First-principles data

formula, symmetry, theory, net spin moment [μB per atom]
VIr, Pm-3m, WC, 0.75